First-principles data

Formula & Symmetry & Method & Result \\
\hline
ReCaO4Cl & C2/m & r2SCAN & electrons per atom (filled shells, Re 5d) 3.8; band centre from the valence band top (filled shells, Re 5d) -5.35 eV; electrons per atom (filled shells, O 2p) 4.8; band centre from the valence band top (filled shells, O 2p) -3.20 eV; electrons per atom (filled shells, Cl 3p) 5.8; band centre from the valence band top (filled shells, Cl 3p) -0.53 eV \\
iridium monoboride & P63/mmc & r2SCAN & electrons per atom (filled shells, Ir 5d) 7.8; band centre from the Fermi level (filled shells, Ir 5d) -4.21 eV; electrons per atom (filled shells, B 2p) 2.5; band centre from the Fermi level (filled shells, B 2p) -6.54 eV \\
TiU2Rb2Se6 & C2/m & r²SCAN+rVV10 & electrons per atom (filled shells, Rb 4p) 6.0; band centre from the Fermi level (filled shells, Rb 4p) -12.08 eV; electrons per atom (filled shells, U 6d) 2.3; electrons per atom (filled shells, U 5f) 3.0; band centre from the Fermi level (filled shells, U 5f) -0.93 eV; electrons per atom (filled shells, Ti 3d) 2.6 \\
InAg3Ca3 & C2/m & r2SCAN & electrons per atom (filled shells, Ag 4d) 9.9; band centre from the Fermi level (filled shells, Ag 4d) -5.08 eV; electrons per atom (filled shells, In 5s) 1.6; band centre from the Fermi level (filled shells, In 5s) -5.41 eV; electrons per atom (filled shells, In 5p) 2.9; band centre from the Fermi level (filled shells, In 5p) -2.09 eV \\